r²SCAN+D4 run on L21 Ni2NbSn finished: unit cell volume = 230.7 Å³, number of formula units Z = 4
r2SCAN run on AuAgAl2 (space group P4/mmm) finished: unit cell volume (4 atoms) = 65.36 Å³
PET-MAD-S 1.6 (machine-learned potential) run on IrAuS4 (space group P2/m) finished: unit cell volume (Z = 1) = 113.4 Å³
PBE run on B3 aluminium phosphide finished: unit cell volume = 167.4 Å³, number of atoms in the cell = 8, volume per atom = 20.93 Å³
PBE run on PtPdSi2 (space group Cc) finished: unit cell volume = 491.2 Å³, number of atoms in the cell = 32
r2SCAN run on BaLaNbVO6 (space group I-4) finished: unit cell volume = 261.2 Å³, number of formula units Z = 2, volume per atom = 13.06 Å³
r2SCAN run on Re3ZrS4Te4 (space group R3m) finished: unit cell volume (hexagonal axes, 36 atoms) = 841.6 Å³, volume per atom = 23.38 Å³
PBEsol run on Sr2AgCd (space group P21/m) finished: unit cell volume = 256.1 Å³, number of atoms in the cell = 8
PBEsol run on CaMnF6 (space group Fm-3m) finished: unit cell volume = 528.5 Å³, number of formula units Z = 4, volume per atom = 16.52 Å³
PBEsol run on Ga2PN (space group P3m1) finished: unit cell volume = 62.07 Å³, number of atoms in the cell = 4
r2SCAN run on wurtzite zinc(II) oxide finished: unit cell volume = 47.24 Å³, number of formula units Z = 2
rev-vdW-DF2 run on boron nitride (BN) (space group P-6m2) finished: unit cell volume (4 atoms) = 35.49 Å³
PBEsol run on SrPo6Te2 (space group P4/nmm) finished: unit cell volume (Z = 2) = 642.1 Å³, volume per atom = 35.67 Å³
MACE-MPA-0 (machine-learned potential) run on Pd2Ni2GeSi3 (space group Pm) finished: unit cell volume = 110.7 Å³, number of formula units Z = 1
r²SCAN+rVV10 run on potassium tetrachlorochromate(II) (K2CrCl4) (space group P-1) finished: unit cell volume (Z = 1) = 198.0 Å³
LDA run on Mg2Cu3Au (space group R-3m) finished: unit cell volume (hexagonal axes) = 262.5 Å³, number of atoms in the cell = 18
PBEsol run on ZrNiCuZn (space group F-43m) finished: unit cell volume = 224.3 Å³, number of formula units Z = 4
GFN1-xTB (tight binding) run on In6GaPAs6 (space group R3m) finished: unit cell volume (hexagonal axes) = 1136 Å³, number of formula units Z = 3, volume per atom = 27.04 Å³
PBEsol run on In5N2PAs2 (space group R3m) finished: unit cell volume (hexagonal axes, 30 atoms) = 662.5 Å³
HSE06 run on ZrNiAs (space group P6_3/mmc) finished: unit cell volume = 94.72 Å³, number of formula units Z = 2
r2SCAN run on Mg2SrO3 (space group P-3m1) finished: unit cell volume = 70.09 Å³, number of formula units Z = 1
PBEsol run on Hf4MoPd (space group P4/mmm) finished: unit cell volume (6 atoms) = 112.3 Å³
PBEsol run on lithium aluminum disulfide (LiAlS2) (space group R3m) finished: unit cell volume (hexagonal axes, Z = 3) = 204.6 Å³
PBEsol run on BVC2 (space group P6_3mc) finished: unit cell volume = 70.26 Å³, number of atoms in the cell = 8, volume per atom = 8.783 Å³